DFT results

At the r2SCAN+rVV10 level, La₅PSe₄ (space group I4/mmm) shows a heat of formation of -2.21 eV/atom. According to r2SCAN, PdP3 (space group Im-3) has an electrical resistivity of a square nanowire 8 nm wide at 300 K (r2SCAN, with any SOC correction) of 121.7 μΩ cm, an electron transport relaxation time τtr at 300 K (Drude model, r2SCAN, incl. any SOC correction) of 8.3 fs, a phonon-limited resistivity at 77 K from the Ziman formula (r2SCAN, including any spin-orbit correction) of 7.99 μΩ cm, a plasma frequency (r2SCAN, with any SOC correction) of 2.53 eV, a phonon-limited TCR at 300 K (r2SCAN, including any SOC correction) of 0.426 % per K and a r2SCAN electrical resistivity anisotropy ratio (max/min, including any SOC correction) of 1.00. At the PBEsol level, Co₃PtNi₂ (space group I4₁/amd) shows a calculated band-gap energy of 0.00 eV. At the r2SCAN+rVV10 level, RbTlSe₃ (space group Cmc2₁) shows an E_hull of 39 meV per atom, a cohesive energy of the solid of 2.87 eV/atom, a crystallographic density Dx of 5.65 g cm⁻³ and a formation energy per atom including spin-orbit coupling of -0.585 eV/atom. At the r2SCAN with HSE06 band edges level, a Nb dopant on a Ti site in titanite (calcium titanosilicate) (space group C2/c) (remark: further charges may be stable) shows a zero-phonon line (ZPL) for hole capture at q = 0 of 3.79 eV, a dFC (hole capture, initial charge state 0) of 0.95 eV, an average phonon energy for hole capture in charge state 0 of 96 meV, a HR factor S, lower limit (h⁺ capture, charge state 0) of 9.9 and a peak emission energy Eem for hole capture at charge 0 (if radiative) of 2.84 eV. According to r2SCAN, Zr4VGa3 (space group I4/mcm) has a density of states at the Fermi level of 0.55 per eV per atom. According to DD-RSH-CAM, an O vacancy defect in palladous nitrate (space group P2₁/c) (site 4e at 0.33 0.19 0.96) has a (0/-) acceptor level above the valence band of 4.76 eV and a (0/-) acceptor level below the conduction band of 1.24 eV. At the vdW-DF3-opt2 level, Cu₂AgB (space group R3m) shows a mean density of states in a window of roughly ±0.2 eV centred on EF of 0.343 states/eV per atom.